- Co2PdZn2 (space group No. 92): r2SCAN volume of the unit cell 255.0 Å³, number of formula units Z 4